Calculated properties

## tetragonal Cs₂Ba₄CuZn₄Ge₄Si₂₅ [I-4, no. 82]
r2SCAN, harmonic results
r2SCAN first phonon gap ω_top/ω_bottom (no gap = 1): 1.04
DFT-r2SCAN zero point energy: 42.5 meV/atom
vib. entropy (298 K, r2SCAN): 1132 J/(mol K)

## orthorhombic Sc₂NbB₅ [Cmcm, no. 63]
r2SCAN, harmonic results
r2SCAN first phonon gap ω_top/ω_bottom (no gap = 1): 1.06
DFT-r2SCAN zero point energy: 87.2 meV/atom
vib. entropy (298 K, r2SCAN): 96.8 J/(mol K)

## rhombohedral ordered Mg₀.₅Hg₀.₅O [R-3m, no. 166]
r2SCAN, harmonic results
r2SCAN first phonon gap ω_top/ω_bottom (no gap = 1): 1.27
DFT-r2SCAN zero point energy: 59.6 meV/atom
vib. entropy (298 K, r2SCAN): 46.0 J/(mol K)

## tetragonal NiNbO₄ [I4₁md, no. 109]
harmonic phonons (r2SCAN, with PBEsol+U's Born charges) results
r2SCAN first phonon gap ω_top/ω_bottom (no gap = 1): 1.11
DFT-r2SCAN zero point energy: 68.9 meV/atom
vib. entropy (298 K, r2SCAN): 106.8 J/(mol K)
harmonic vibrational heat capacity at 298 K calculated with r2SCAN: 112.8 J/(mol K)

## trigonal ZrTa₂C₃ [P-3m1, no. 164]
r2SCAN, harmonic results
r2SCAN first phonon gap ω_top/ω_bottom (no gap = 1): 1.8
DFT-r2SCAN zero point energy: 69.6 meV/atom
vib. entropy (298 K, r2SCAN): 117.0 J/(mol K)

## monoclinic YTiNbMo₂O₁₂ [Cm, no. 8]
r2SCAN+rVV10, harmonic results
r2SCAN first phonon gap ω_top/ω_bottom (no gap = 1): 1.07
DFT-r2SCAN zero point energy: 73.1 meV/atom
vib. entropy (298 K, r2SCAN): 326 J/(mol K)

## scheelite ZrGeO₄
r2SCAN, harmonic results
r2SCAN first phonon gap ω_top/ω_bottom (no gap = 1): 1.02
DFT-r2SCAN zero point energy: 77.2 meV/atom
vib. entropy (298 K, r2SCAN): 94.8 J/(mol K)

## cubic Sc₇HfIr₁₆Al₈ [Fm-3m, no. 225]
r2SCAN, harmonic results
r2SCAN first phonon gap ω_top/ω_bottom (no gap = 1): 1.12
DFT-r2SCAN zero point energy: 38.0 meV/atom
vib. entropy (298 K, r2SCAN): 938 J/(mol K)